Crystal	Symmetry	Theory	Remark	Result
CuAl	P4/mmm	MACE-MPA-0 (machine-learned potential)	doubtful: it relaxed to a cell whose proportions differ from the given one's by over 8%	conventional cell volume (2 atoms) 26.88 Å³
Pd₃S₂	R32	PET-MAD-S 1.6 (machine-learned potential)	-	conventional cell volume (hexagonal axes) 260.6 Å³; number of atoms in the cell 15; volume per atom 17.37 Å³
Cu₂PdZn₃	P4/mmm	MACE-MPA-0 (machine-learned potential)	-	cell volume V 81.29 Å³; number of atoms in the cell 6
ordered Ga₀.₅Al₀.₅N	Cm	r²SCAN	-	unit cell volume (16 atoms) 174.5 Å³
Na₂CaC	Fm3̄m	r²SCAN+rVV10	-	unit cell volume (16 atoms) 270.2 Å³
rock-salt ScN	-	r²SCAN	-	unit cell volume (Z = 4) 91.74 Å³
HfSiO4	I-4m2	SevenNet-0 (machine-learned potential)	-	volume of the conventional unit cell 139.7 Å³; number of atoms in the cell 12
Li₁₂Mn₄SO₁₁	Amm2	PET-OMat-S (machine-learned potential)	not the ground state	volume of the unit cell 621.5 Å³; number of formula units Z 2; volume per atom 11.10 Å³
W4MoN5	P-6m2	GGA-PBEsol	-	conventional cell volume (10 atoms) 100.7 Å³; volume per atom 10.07 Å³
Rb2LiRhBr6	P-3m1	r²SCAN+rVV10	-	cell volume (Z = 1) 288.2 Å³
Cs₂AsS₅	P1̄	r²SCAN+rVV10	-	unit-cell volume 503.4 Å³; number of atoms in the cell 16
Al₂TeO₆	Cmmm	GGA-PBE	-	volume of the unit cell 364.0 Å³; number of formula units Z 4
VS	I4₁md	r²SCAN	-	volume of the unit cell 105.3 Å³; number of formula units Z 4; volume per atom 13.16 Å³
Nb2Ta2SSe7	P3m1	rev-vdW-DF2	-	unit cell volume 256.5 Å³; number of formula units Z 1; volume per atom 21.37 Å³
ordered PdSi₀.₂₅Ge₀.₇₅	Pm	GGA-PBEsol	-	unit-cell volume 124.1 Å³; number of atoms in the cell 8
β-LiGaO₂	-	r²SCANh	-	volume of the unit cell (Z = 4) 170.2 Å³
YB2C2	I4/mcm	r²SCAN	-	volume of the unit cell 408.0 Å³; number of formula units Z 8; volume per atom 10.20 Å³
Sc₂ReO₅	P4/n	r²SCAN+D3(BJ)	-	cell volume V 349.2 Å³; number of atoms in the cell 32
Cu₆ZnGa	P6̄m2	PET-OMAD-S (machine-learned potential)	-	unit cell volume 95.14 Å³; number of formula units Z 1; volume per atom 11.89 Å³
TaPt₂	Immm	r²SCAN	-	cell volume V 94.79 Å³; number of formula units Z 2
CdP₄	P2₁/c	r²SCAN	-	unit cell volume 206.5 Å³; number of formula units Z 2
Mo3Re5	P4/mmm	r²SCAN	-	volume of the conventional unit cell 121.2 Å³; number of atoms in the cell 8
ordered Hf₀.₈₇₅Zr₀.₁₂₅O₂	P1	PBE0	-	unit cell volume (24 atoms) 267.6 Å³; volume per atom 11.15 Å³
Ca2InNi2	Immm	HSE	-	cell volume 211.6 Å³; number of formula units Z 2